Crystal; Symmetry; System; Functional; Remark; CBM effective mass [m₀]
BaPtH6; R-3m; -; r2SCAN; -; 0.46
NbCoBaO₅; C2/c; -; r2SCAN+U; -; 16.00
Y4Sc2C3S3; C2/c; -; r2SCAN; -; 0.31
AlAsO₄ (aluminum orthoarsenate); Cmmm; -; r2SCAN; -; 0.34
ZrAg₂F₇; C2/c; -; r2SCAN; -; 4.40
Bi₄SnS₇; Cm; -4.5% uniaxial strain along [100], other dimensions held; r2SCAN; -; 0.23
Zn₂HgBeS₄; R3m; -; PBEsol; -; 0.17
B4P2AsSb; Amm2; -; PBEsol; doubtful; 0.32
AgTlRbF₃; P2₁/m; -; r2SCAN; -; 0.89
NbAl₂KO₆; C2/c; -; r2SCAN; doubtful; 1.03
Na2PaSb2Se6; C2/m; -; r2SCAN+rVV10; -; 1.20
C16H13Cl2FN2OS; P-1; -; r2SCAN+rVV10; -; 23.00
SmCsSe₂; R3̄m; -; r2SCAN+rVV10; -; 0.48
AlGaCdS₄; I4̄; -; r2SCAN; -; 0.27
Na₂SiMoN₄; I4̄; on the lattice of Na2GeMoN4; r2SCAN; -; 1.63
C11H5F4NO; P-1; -; r2SCAN+rVV10; -; 5.60
CaZrO3; Cmcm; -; LDA; -; 0.74
Al₂Ga₃BP₆; P3m1; -; r2SCAN; -; 0.22
RbAuCl₄ (rubidium tetrachloroaurate(III)); C2/c; -; PBEsol; doubtful; 3.89
ZrGeO₄ (zirconium orthogermanate); Cmmm; -; TASK; -; 0.43
HgMg₃Cl₈; R3̄m; -; r2SCAN+rVV10; -; 0.50
ZnBi₂O₆; P3̄1m; -; r2SCAN; -; 0.12
Pb₄CdTe₅; I4/mmm; -; r2SCAN; -; 0.17
IrPbCsH₆; P3m1; -; r2SCAN; -; 0.96
C₁₅H₁₅BrN₄; P2₁/m; -; r2SCAN+rVV10; -; 6.40
Mg₄Hg₃CdS₂Se₆; Cm; -; r2SCAN; -; 0.11
Al₂GaIn₂As₅; I4̄m2; -; r2SCAN; -; 0.07
Li4Tb3BiS8; R-3m; -; r2SCAN; -; 0.59
V₂FeO₆; P1; -; r2SCAN+U; -; 4.90
AuAsO4; I-4; -; mBEEF; doubtful; 2.93
AgK₅O₂Te; P4/mmm; -; r2SCAN+rVV10; -; 1.20
Tl₂SeS; Fmmm; -; r2SCAN+rVV10; -; 0.28